Simulation summary

Al3BS6 in P21
functional: time-dependent r2SCAN
position of the main maximum of −Im(1/ε) in TD-DFT: 20.0 eV